{"compound": "monoclinic cesium potassium osmium oxide Cs₃K₂OsO₆", "space_group": "C2/m", "method": "HSE", "calculated least direct gap [eV]": 1.08}
{"compound": "monoclinic barium copper silver oxide Ba₂CuAg₃O₄", "space_group": "C2/m", "method": "r²SCAN", "calculated band gap [eV]": 1.98}